Crystal & Symmetry & Method & Result \\
\hline
NaPmBr4 & P2/m & r²SCAN+rVV10 shifted to the HSE06 gap & RI at 589 nm (vibration direction 29° from a) 1.83; real part of the refractive index for E ∥ b at 589 nm 1.87; refractive index at 589 nm at 27° to the c axis 1.91 \\
NaRbAs$_{2}$O$_{6}$ & #15 & r²SCAN shifted to the HSE06 gap & refractive index at 589 nm at 5° to the c axis 1.62; real part of the refractive index for E ∥ b at 589 nm 1.65; 589 nm index of refraction with vibration direction approximately normal to (100) 1.68 \\